[r2SCAN+rVV10] SnHgAg2Te2S2 (Fmm2, No. 42): electronic density of states at the Fermi level N(EF) = 0.015 per eV per atom
[r²SCAN] Ga4Zn3Ba (P4/mmm, No. 123): electronic density of states at the Fermi level N(EF) = 0.36 per eV per atom